DFT results

When AgCuLi4Sb2 in P2/m is calculated with r2SCAN+rVV10, the formation enthalpy is -0.46 eV/atom.
When AlGaIn4N6 in P3m1 is calculated with GGA-PBEsol, the formation enthalpy is -0.26 eV/atom.